Computed values

Crystal & Symmetry & Theory & Unit cell volume [Å³] & Number of atoms in the cell & Volume per atom [Å³] \\
\hline
ordered W₀.₇₅Mo₀.₂₅Se₃ & P4 & r2SCAN meta-GGA & 479.6 & 16 & 29.97 \\